Crystal; Space group; System; Theory; Remark; Result; expt.
intermetallic RbGa₃; No. 119; -; r2SCAN+rVV10; -; net moment 0.0 μB/atom; -
Ta₈Si₃Ge; No. 89; -; hybrid DFT (HSE06); -; bulk modulus 230 GPa; -
Al₄CON₂; No. 121; holes; r2SCAN+SOC; -; "highest power factor over relaxation time (300 K) 13 ×10¹⁰ W/(m K² s); highest power factor over relaxation time (600 K) 34 ×10¹⁰ W/(m K² s); highest power factor over relaxation time (900 K) 53 ×10¹⁰ W/(m K² s)"; -
intermetallic LaY₂Sc₂; No. 127; -; DFT (r2SCAN); -; "field gradient Vzz (La) 19.6 ×10²¹ V/m²; field gradient's asymmetry (La) 0.00; quadrupole coupling size (La) 97.7 MHz; highest NQR line (La) 20.9 MHz"; -
C₁₃H₁₆AgClN₂; No. 2; -; hybrid DFT (HSE06); -; "theoretical least direct gap 4.67 eV; theoretical band gap with spin-orbit coupling 4.62 eV"; -
half-Heusler NiMnSb; No. 216; -; r2SCAN+D3; -; "longitudinal speed of sound 4.99 km/s; transverse speed of sound 2.74 km/s; Debye temperature 355 K"; Debye temperature 312 K (bulk value, inelastic neutron scattering)
intermetallic WCu₄; No. 87; -; PET-OMat-S (machine-learned potential); without LO-TO splitting; top optical phonon 235 cm-1; -
neodymium osmium silicide (NdOsSi₃); No. 107; -; DFT (r2SCAN); -; "mean Bader charge (Nd) 1.60 e; mean Bader charge (Os) -2.17 e; mean Bader charge (Si) 0.19 e"; -
intermetallic NiIr₃; No. 12; -; DFT (r2SCAN); metallic, and in good metals electrons carry most of the heat; "bulk over shear modulus 1.74; longitudinal sound speed 5.36 km/s; transverse sound speed 3.05 km/s; mean sound speed 3.39 km/s; Debye temperature 425 K; minimum lattice thermal conductivity 1.1 W/(m K)"; -
C₂H₄As₄; No. 9; -; DFT (LDA); doubtful; hole mass (harmonic mean over directions) 1.248 m_e; -
rubidium lithium plutonium oxide (RbLiPuO₃); No. 11; -; DFT (r2SCAN); -; "effective density of valence states at 300 K 2.3e+20 per cm³; distance to the next valence band of its spin 0.22 eV; distance to the valence top of the other spin 2.14 eV"; -
SnLi₂GeO₄; No. 8; -; hybrid DFT (HSE06); doubtful: it includes the strain energy of another functional's geometry; energy of formation -1.8 eV/atom; -